DFT results

Q: What does GFN1-xTB (tight binding) give for AlGa₄InN₆ in #156?
A: The cell volume (12 atoms) is 161.8 Å³.

Task: estimate the r2SCAN result for Re4FeAl5 in P4/mmm.
Answer: volume of the conventional unit cell (10 atoms) 135.6 Å³

Q: What does HSE06 give for ordered Ta₀.₅Nb₀.₅O₂ in #109?
A: The unit cell volume (24 atoms) is 281.8 Å³.

Q: What does PBEsol give for Al₃BiO₆Sb₂ in #12?
A: The volume of the conventional unit cell (Z = 2) is 313.9 Å³ and the volume per atom is 13.08 Å³.